Calculated properties

We ran r2SCAN+U on monoclinic Ni3VO4(AsO4) (space group C2/m) (600 K) and found that its 50% thermal conductivity accumulation frequency is 75 cm⁻¹ and its 90% thermal conductivity accumulation frequency is 150 cm⁻¹.
When TmRu3B2 (space group P6/mmm) is calculated with r²SCAN, the average partial charge on thulium by Bader partitioning is 1.62 e, the average partial charge on ruthenium by Bader partitioning is -0.35 e and the average partial charge on boron by Bader partitioning is -0.29 e.
When FeIr5 (space group Amm2) is calculated with r²SCAN, the unscreened plasma frequency is 5.34 eV, the r.m.s. Fermi speed is 4.05 ×10⁵ m/s, the ρ·λ is 7.84 ×10⁻¹⁶ Ω m², the min. plasma freq. is 3.83 eV, the largest intraband plasma frequency is 6.65 eV and the ρ_0λ along the best axis is 5.59 ×10⁻¹⁶ Ω m².
When orthorhombic strontium gallium phosphide Sr3GaP3 (space group Cmce) is calculated with r2SCAN + SOC (remark: The undoped crystal's own electrons and holes change the coefficient by 10 μV/K or more up to 10¹⁸ per cm³ at 900 K, and the second set's often at heavier doping and lower temperature too. Those values hang on the gap, and on giving electrons and holes the same relaxation time. r2SCAN usually makes a gap too narrow. HSE06 gives these bands a gap of 1.37 eV), the S_undoped(600 K) is -268 μV K⁻¹ and the S_undoped(900 K) is -258 μV K⁻¹.
We ran r²SCAN on monoclinic Ba6Ag5 intermetallic (space group C2/m) and found that its mass per unit volume is 5.25 g/cm^3, its energy of cohesion is 2.65 eV/atom and its N(E_F) is 0.79 per eV per atom.
When orthorhombic Fe2CoAl intermetallic (space group Immm) is calculated with r2SCAN+DMFT at 600 K with a fixed double counting, the magnetic-ion character at the poorer band edge in DMFT, set to 0 if gapless or if a wide band determines the gap is 0.00 % and the site-averaged persistent magnetic moment μ_Fe in DMFT is 1.71 μB.
We ran r²SCAN on monoclinic barium calcium platinum oxide Ba3CaPt2O9 (space group C2/c) and found that its magnetic moment per atom is 0.13 μB/atom.
When orthorhombic Sc14MgZr intermetallic (space group Amm2) is calculated with r²SCAN, the Sc 3d projected DOS at the Fermi level (states/eV per Sc atom) is 0.77 and the Zr 4d projected DOS at the Fermi level (states/eV per Zr atom) is 1.14.
When SrMg2Ga4Al (space group R-3m) is calculated with r²SCAN, the mean atoms-in-molecules (AIM) basin volume for Sr is 21.2 Å³, the mean atoms-in-molecules (AIM) basin volume for Mg is 7.9 Å³, the mean atoms-in-molecules (AIM) basin volume for Ga is 29.8 Å³ and the mean atoms-in-molecules (AIM) basin volume for Al is 15.2 Å³.
When LiTiRhGe (space group F-43m) is calculated with MS2, the ΔH_f is -0.74 eV/atom.
When monoclinic gallium vanadium oxide Ga4V2O9 (space group C2/m) is calculated with r²SCAN, the elastic shear modulus is 58 GPa and the tensile modulus is 157 GPa.
We ran r2SCAN+rVV10 on HfSe3(001)/Ca3SiO(001) and found that its ideal work of separation (W_sep) is 1.29 J/m^2 and its shortest interatomic distance across the interface is 2.96 Å.
When BeBrCl (space group Ima2) is calculated with r2SCAN+rVV10, the energy above the convex hull is 10 meV/atom, the energy of cohesion is 3.64 eV/atom and the mass per unit volume is 2.85 g/cm^3.
When the (001) surface of Ba10Bi4O3 (space group I4/mmm) (ending in Ba2O over BaBi) is calculated with r2SCAN+rVV10, the workfunction is 2.83 eV.
When tetragonal ordered Hf0.5Zr0.25Ti0.25O2 (space group I-42m) is calculated with HSE06, the theoretical electronic band gap is 5.01 eV.
When orthorhombic Be2PN3 (space group Cmc21) is calculated with GGA-PBEsol, the lowest optical-branch frequency at the BZ center (negative for an imaginary mode) is 315.4 cm⁻¹, the average ε_∞ is 4.676 and the directionally averaged long-wavelength refractive index is 2.162.
We ran r²SCAN on monoclinic Sr3Mg2Cu4 intermetallic (space group C2/m) and found that its volume-normalized absorption cross section of a small nanosphere in water (400–700 nm) is 37 μm²/μm³ and its volume-normalized absorption cross section of a small nanosphere in water (700–1350 nm) is 4.8 μm²/μm³.
We ran r²SCAN on NiAs-type CrSe and found that its electronic density of states at the Fermi level N(E_F) is 0.32 per eV per atom.
When holes in RbAlO2 (space group Fd-3m) is calculated with HSE06 + SOC, the Seebeck coefficient at 600 K and a carrier concentration of 1e+18 cm⁻³ is 810 μV K⁻¹, the Seebeck coefficient at 600 K and a carrier concentration of 1e+19 cm⁻³ is 612 μV K⁻¹, the Seebeck coefficient at 600 K and a carrier concentration of 1e+20 cm⁻³ is 413 μV K⁻¹ and the Seebeck coefficient at 600 K and a carrier concentration of 1e+21 cm⁻³ is 215 μV K⁻¹.
When Mg3BN3 (space group P4/mmm) (-2% biaxial strain in the (001) plane) is calculated with HSE12s, the photon energy at which the absorption coefficient reaches 10 μm⁻¹ is 4.721 eV, the reflectivity at 589 nm is 12.49 %, the refractive index at 589 nm is 2.090, the optical extinction coefficient at a wavelength of 589 nm is 0.070, the refractive index at 193 nm is 2.205 and the optical extinction coefficient at a wavelength of 193 nm is 0.439.
When amorphous Sb20Te66Se14 is calculated with r2SCAN+rVV10 (remark: a learned potential made the glass), the dens. is 5.71 g/cm^3.
We ran r2SCAN+rVV10 on vacancy-ordered double perovskite Rb2TiCl6 and found that its dE_g/dP is -36.2 meV/GPa, its theoretical ∂E_g/∂(ln V) is 0.68 eV, its theoretical rate of change of the minimum vertical gap with the natural logarithm of volume is 0.62 eV and its inverse volume compressibility is 18.9 GPa.
When W2Al3Ge (space group C2) (elements: metals) is calculated with r²SCAN, the E_form of the lowest-energy stoichiometric antisite pair is -0.13 eV.
When trigonal cobalt silver gallium germanide Co17Ag20GaGe3 (space group P-3) is calculated with r²SCAN, the ΔH_f is 0.06 eV/atom.